First-principles data

- Nb₂Te₃O₁₁ (P2₁2₁2): r2SCAN strongest infrared line 639 cm-1, strongest infrared line's intensity 3734 km/mol, total infrared intensity 24230 km/mol, highest polar longitudinal frequency 952 cm-1